Compound; Space group; Method; Net moment [μB/formula unit]
K2CuAlP2; Ibam; DFT (r2SCAN); 0.00
Ba2VN3; Cmce; DFT (r2SCAN); 0.00